Computed values

GGA-PBEsol predicts that Mg₆Ca₂SrSb₆ (P3̄1m, no. 162) has a heat of formation of -0.73 eV/atom.

r2SCAN+rVV10 with HSE06 band edges predicts that P213 RuSi(110) on F-43m ZnS(110) has a valence band offset of the film with respect to the substrate of 1.57 eV and a conduction band offset of the film with respect to the substrate of -1.14 eV.

GGA-PBEsol predicts that Sc_Cu (site 2 of 2) in Nb₂Cu₃O₈ (P1̄, no. 2) (doped with 8.33% scandium) (remark: not the ground state) has a DOS near EF (about ±0.4 eV) of 0.240 states/eV per atom, a spin polarization around the Fermi energy of -40.75 %, a total magnetic moment per cell of 9.972 μ_B and a largest local spin magnetic moment μ_spin of 0.590 μ_B.

r²SCAN predicts that PdSe₂ (C2/m, no. 12) has a smallest selenium–selenium separation d_min of 2.38 angstrom and a nearest-neighbour bond length d(Pd–Se) of 2.52 angstrom.

SCAN predicts that BiSc₂Y₂Te₃ (Cmmm, no. 65) (remark: doubtful: it includes the strain energy of another functional's geometry) has a heat of formation of -1.23 eV/atom.

PET-OMat-S (machine-learned potential) predicts that NiPt₂Nb (I4̄m2, no. 119) has a lowest zone-center optical phonon frequency (negative if imaginary) of 122.6 cm⁻¹.

HSE gives VMgBO₄ (Cmcm, no. 63) a magnitude of the largest V magnetic moment within atomic spheres of 1.50 μ_B.

r²SCAN gives Rh₄NiNb₄ (I4/mmm, no. 139) a volume-normalised absorption cross-section of a small spherical particle in water over 400–700 nm of 7.6 μm²/μm³ and a volume-normalised absorption cross-section of a small spherical particle in water over 700–1350 nm of 3.3 μm²/μm³.

r2SCAN+U gives Li₂WP₂O₈ (P2₁/c, no. 14) an energy above the convex hull of 5 meV/atom and a D_calc of 4.22 g/cm^3.

r²SCAN gives Cr₂Sr₅N₆ (C2/c, no. 15) (at T = 600 K) a phononic part of the thermal conductivity of 0.90 W/(m·K), a lattice thermal conductivity without isotope scattering of 0.90 W/(m·K), a lattice thermal conductivity κL for 100 nm grains of 0.86 W/(m·K), a thermal diffusivity of the lattice of 0.39 mm²/s, a CV/V of 2.30 MJ/(m³ K) and a heat-capacity-weighted anharmonic linewidth (% of frequency) of 5.9.

r2SCAN+rVV10 predicts that C12H18O2 (P-1) has a me* of 5.30 m₀.

r2SCAN+rVV10 predicts that RbBrCl4 (P-1) has an electron effective mass along an axis tilted 16 degrees from [11̄1] of 0.53 m₀, a me* at 18° from b of 11 m₀ and an electron effective mass along an axis tilted 11 degrees from [101̄] of 22 m₀.

r²SCAN predicts that Ag₅YBa₂S₆ (C2/m, no. 12) has a Froehlich coupling parameter of the electron polaron of 1.42, a polaron binding energy for electrons of 41 meV, a polaron-renormalized electron effective mass of 0.71 m₀, a Fröhlich electron-phonon coupling parameter for holes of 1.85, an E_bind of the hole polaron of 54 meV and a m_pol (holes) of 1.3 m₀.

r²SCAN gives GaZnLiF₆ (P4₂nm, no. 102) a Vzz(Li) of -0.038 ×10²¹ V/m², a Li quadrupolar asymmetry parameter ηQ of 0.98, a magnitude of CQ(Li) of 0.037 MHz, a highest-frequency Li NQR line of 0.021 MHz, a Vzz(Zn) of 1.69 ×10²¹ V/m² and a Zn quadrupolar asymmetry parameter ηQ of 0.07.

r²SCAN predicts that a neutral C-on-N antisite (next to 6 Ta) in Ta3V2CN4 (P-6m2) (40-atom cell) has a DOS near EF (about ±0.4 eV) of 0.436 states/eV per atom.

r2SCAN+U gives SrFeP₂O₈ (P1̄, no. 2) a K/μ of 1.85, a longitudinal sound velocity of 4.95 km/s, a S-wave velocity VS of 2.77 km/s, a Debye velocity of 3.09 km/s, a Debye temperature θD of 390 K and a κph,min of 1.1 W/(m·K).